We ran r2SCAN+rVV10 on yttrium gallium bromide (YGa3Br6) (P21/c, No. 14) and found that its average Bader charge of Y is 2.08 e, its average Bader charge of Ga is 0.69 e and its average Bader charge of Br is -0.69 e.
We ran r2SCAN on barium gold gallium silicide (Ba2Au6GaSi) (Fm-3m, No. 225) and found that its average Bader charge of Ba is 1.43 e, its average Bader charge of Au is -0.76 e, its average Bader charge of Ga is 0.56 e and its average Bader charge of Si is 1.15 e.
When Ca3Ni8In4 (P63mc) is calculated with r2SCAN, the average Bader charge of Ca is 1.35 e, the average Bader charge of Ni is -0.46 e and the average Bader charge of In is -0.10 e.
When Ni14PdCu intermetallic (Amm2, No. 38) is calculated with r2SCAN, the average Bader charge of Ni is 0.02 e, the average Bader charge of Pd is -0.40 e and the average Bader charge of Cu is 0.09 e.